Computed values

* CsKN<sub>2</sub>O<sub>6</sub> (#15): r2SCAN meta-GGA CBM effective mass 2.60 m_e
* SrCl<sub>2</sub>·2H<sub>2</sub>O (#15): r²SCAN+rVV10 shortest O–H bond length 0.98 Å, shortest H–Cl bond length 2.08 Å, shortest Sr–O bond length 2.64 Å
* bilayer with PbBi<sub>2</sub>Te<sub>4</sub> on top of HfS<sub>2</sub>: r²SCAN+rVV10 binding energy per unit area 13.47 meV/Å², d<sub>interlayer</sub> 3.475 Å, potential step due to the interface dipole -0.101 eV
* amorphous tin zinc germanium oxide (Sn<sub>0.64</sub>Zn<sub>0.25</sub>Ge<sub>0.11</sub>O<sub>1.75</sub>): r²SCAN with HSE06's shift (remark: a learned potential made the glass) n (λ = 633 nm) 2.049
* Y4AgGa12 (Im-3m): r2SCAN meta-GGA CIELAB lightness L* 85, a* (CIELAB colour) 0.00, CIELAB b* (+ yellow, − blue) -1, CIE 1976 a,b chroma 1
* indium arsenide (InAs), indium-site barium, in the growth limit that most favours this defect: r²SCAN+rVV10 with HSE06 band edges (remark: further charges may be stable) formation energy in the +1 charge state with the Fermi level at the valence band maximum 2.28 eV, formation energy in the 0 charge state with the Fermi level at the valence band maximum 2.53 eV, formation energy in the -1 charge state with the Fermi level at the valence band maximum 3.25 eV
* dichromium boride (Cr<sub>2</sub>B) (#140), boron-site tellurium, substitution level 1/8: PBEsol+DMFT highest long-lived on-site d-electron moment in the paramagnetic (PM) phase 0.316 Bohr magnetons, largest instantaneous d-shell magnetic moment 1.990 Bohr magnetons
* CrNO (#12): r2SCAN meta-GGA elastic stiffness C11 555 GPa, elastic stiffness C12 145 GPa, elastic stiffness C13 199 GPa, elastic stiffness C22 319 GPa, elastic stiffness C23 177 GPa, elastic stiffness C33 484 GPa